Calculated properties

Formula & Space group & Method & Unit cell volume [Å³] & Number of atoms in the cell \\
\hline
Rb2Ca2AsSb & P4mm & HSE06 & 230.0 & 6 \\